DFT results

Task: estimate the r²SCAN result for K5Na3Ta5Nb3O24 (space group P1).
Answer: unit cell volume (40 atoms) 505.6 Å³

Q: What does r2SCAN+rVV10 give for BAsO3Se (space group C2/m)?
A: The cell volume V (Z = 4) is 381.1 Å³ and the volume per atom is 15.88 Å³.

Q: What does rSCAN give for CaNi2Ga (space group R-3m)?
A: The unit cell volume (hexagonal axes, 12 atoms) is 213.8 Å³.

Task: estimate the HSE result for Ba3Ti3O8 (space group C2/m).
Answer: cell volume 392.6 Å³ and number of atoms in the cell 28

Q: What does SevenNet-0 (machine-learned potential) give for BAl2P2As (space group P3m1)?
A: The unit cell volume is 223.9 Å³ and the number of formula units Z is 2.

Task: estimate the r²SCAN result for gold (space group Cmcm).
Answer: volume of the unit cell 70.43 Å³ and number of atoms in the cell 4

Q: What does optB86b-vdW give for Y3LiNiCuAl3 (space group P-6)?
A: The unit cell volume is 173.2 Å³, the number of atoms in the cell is 9 and the volume per atom is 19.24 Å³.

Task: estimate the r²SCAN result for InRuO3 (space group R32).
Answer: volume of the conventional unit cell (hexagonal axes) 711.0 Å³ and number of atoms in the cell 60

Q: What does GGA-PBEsol give for Ta2NbWCo2 (space group Fmm2)?
A: The volume of the conventional unit cell is 353.5 Å³ and the number of atoms in the cell is 24.

Q: What does r²SCAN give for AuGaO2 (space group P6_3/mmc)?
A: The conventional cell volume (8 atoms) is 96.20 Å³.

Task: estimate the GGA-PBEsol result for Sr2RuO4 (space group Fmmm) (remark: doubtful: it relaxed to a cell whose proportions differ from the given one's by over 8%).
Answer: unit cell volume (28 atoms) 373.6 Å³

Q: What does r²SCAN give for Ru2IrSi3 (space group P4/mmm)?
A: The unit cell volume is 76.05 Å³ and the number of formula units Z is 1.

Q: What does MEAM (force field) give for Ni6MnFe5 (space group Cm)?
A: The cell volume (24 atoms) is 276.5 Å³.

Q: What does r²SCAN give for TaRuP (space group Pnma)?
A: The cell volume V (12 atoms) is 167.4 Å³.

Task: estimate the r²SCAN result for K3Yb2(PO4)3 (space group Ia-3d).
Answer: unit cell volume (Z = 8) 2125 Å³ and volume per atom 13.28 Å³

Task: estimate the r2SCAN+rVV10 result for CuCdCl4 (space group C2/c).
Answer: unit cell volume 545.5 Å³ and number of formula units Z 4

Q: What does r²SCAN give for Sr2Ti2AsSbOF2 (space group I4mm)?
A: The volume of the unit cell is 335.5 Å³ and the number of atoms in the cell is 18.

Q: What does mBEEF give for RbMgTeI (space group P3m1)?
A: The volume of the conventional unit cell is 164.1 Å³ and the number of formula units Z is 1.

Q: What does GFN1-xTB (tight binding) give for Ga7AlAs8 (space group P3m1)?
A: The conventional cell volume is 379.9 Å³ and the number of formula units Z is 1.

Q: What does GGA-PBEsol give for Nb3CN (space group R3m)?
A: The volume of the conventional unit cell (hexagonal axes) is 187.1 Å³ and the number of atoms in the cell is 15.

Q: What does r²SCAN give for Cd2HgSTe2 (space group P3m1)?
A: The unit cell volume is 191.2 Å³, the number of formula units Z is 1 and the volume per atom is 31.86 Å³.

Q: What does r²SCAN give for Ti2V2Ru (space group I4/mmm)?
A: The volume of the unit cell (Z = 2) is 148.2 Å³.

Task: estimate the MACE-MPA-0 (machine-learned potential) result for Ti5NbN6 (space group P-3m1).
Answer: conventional cell volume 117.0 Å³ and number of atoms in the cell 12

Q: What does PBEsol+U give for Ti3ZrO8 (space group P-42m)?
A: The conventional cell volume (12 atoms) is 121.2 Å³ and the volume per atom is 10.10 Å³.